Computed values

formula  space group  case  functional  remark  surface electron affinity (semilocal DFT) [eV]  surface semilocal IP [eV]
Ga2BaB2O7  Cmcm  (110)-oriented surface  r²SCAN+rVV10  -  2.05  6.91
NaCs2AsBr6  Fm-3m  (111)-oriented surface  r²SCAN+rVV10  about 1.0 eV more on a face of like energy  2.63  5.35
terbium oxide hydroxide  P2_1/m  (001)-oriented surface  r²SCAN+rVV10  4f levels left out  0.44  4.92
NbRaO2N  P4/mmm  (201)-oriented surface  r²SCAN+rVV10  about 0.8 eV more on a face of like energy  3.71  3.96